Simulation summary

C$_{6}$H$_{9}$ClN$_{4}$O$_{5}$ [P$\bar{1}$] was studied in r2SCAN+rVV10, where its energy above hull equals 537 meV/atom, its cohesive energy equals 4.27 eV/atom and its density equals 1.79 g/cm³. Within r2SCAN, HgRb$_{2}$CsH$_{5}$ [I4/mcm] is found to have an energy above hull of 0.0 meV/atom, a cohesive energy of 1.81 eV/atom, a density of 4.20 g/cm³ and a formation energy with spin-orbit coupling of -0.232 eV/atom. AcFeTcO6 [P312] was studied in r2SCAN+U, where its energy above hull equals 62 meV/atom, its density equals 6.35 g/cm³ and its formation energy with spin-orbit coupling equals -2.263 eV/atom. V$_{2}$Mn$_{2}$SrO$_{8}$ [I4$_{1}$cd] was studied in r2SCAN+U, where its energy above hull equals 0.0 meV/atom and its density equals 4.23 g/cm³. ScAgSrSe$_{3}$ [P2$_{1}$/m] was studied in r2SCAN, where its energy above hull equals 18 meV/atom, its cohesive energy equals 4.35 eV/atom and its density equals 5.40 g/cm³. PbCa$_{3}$Br$_{6}$Cl$_{2}$ [C2/m] was studied in r2SCAN+rVV10, where its energy above hull equals 36 meV/atom, its cohesive energy equals 3.85 eV/atom, its density equals 3.85 g/cm³ and its formation energy with spin-orbit coupling equals -2.054 eV/atom. α-OsP$_{4}$ was studied in r2SCAN, where its energy above hull equals 17 meV/atom, its cohesive energy equals 4.78 eV/atom, its density equals 6.72 g/cm³ and its formation energy with spin-orbit coupling equals -0.439 eV/atom. In the lab, OsP4 (P21/c) shows a density of 6.78 g/cm³ (r (CdP4 type), 298 K, X-ray density). GdInF6 [Fm-3m] was studied in r2SCAN, where its energy above hull equals 71 meV/atom, its cohesive energy equals 5.00 eV/atom and its density equals 4.06 g/cm³. Within r2SCAN+rVV10, OsTl$_{2}$KBr$_{8}$ [P2/m] is found to have an energy above hull of 76 meV/atom, a cohesive energy of 2.90 eV/atom, a density of 5.40 g/cm³ and a formation energy with spin-orbit coupling of -0.704 eV/atom. Within r2SCAN+rVV10, Y7PBr12 [R-3] is found to have an energy above hull of 3 meV/atom, a cohesive energy of 4.55 eV/atom and a density of 4.58 g/cm³. NaCl·2H$_{2}$O [P2$_{1}$/c] was studied in r2SCAN+rVV10, where its energy above hull equals 6 meV/atom, its cohesive energy equals 3.52 eV/atom and its density equals 1.72 g/cm³. When it is measured, the density is 1.63 g/cm³ (hydrohalite, specific gravity). BeBaP$_{2}$O$_{7}$ [P$\bar{1}$] was studied in r2SCAN, where its energy above hull equals 1 meV/atom, its cohesive energy equals 5.80 eV/atom and its density equals 3.88 g/cm³.